[r2SCAN] FeAuO4 [I41md]: TN = 406 K, molecular-field ordering temperature = 591 K, Weiss constant θ = -589 K, bandwidth of the spin-wave dispersion = 68 meV, maximum magnon propagation speed = 27 km/s, lowest spin-wave speed c_min = 21 km/s
[r2SCAN] Sr₂PtRhO₆ [C2/m]: TN = 25 K, molecular-field ordering temperature = 45 K, Weiss constant θ = -22 K, bandwidth of the spin-wave dispersion = 29 meV, maximum magnon propagation speed = 16 km/s
[r2SCAN+U] NbV2O6 [P1]: TN = 49 K, molecular-field ordering temperature = 115 K, Weiss constant θ = 18 K, bandwidth of the spin-wave dispersion = 62 meV, maximum magnon propagation speed = 3.5 km/s, lowest spin-wave speed c_min = 1.1 km/s
[r2SCAN] Sr₁₁Os₄O₂₄ [C2/c]: TN = 27 K, molecular-field ordering temperature = 50 K, Weiss constant θ = -3.1 K, bandwidth of the spin-wave dispersion = 22 meV, maximum magnon propagation speed = 6.5 km/s, lowest spin-wave speed c_min = 4.3 km/s
[r2SCAN+U] Sr₄Mn₃O₈Cl₂ [I4/mmm]: TN = 38 K, molecular-field ordering temperature = 275 K, Weiss constant θ = 131 K, bandwidth of the spin-wave dispersion = 87 meV, maximum magnon propagation speed = 2.5 km/s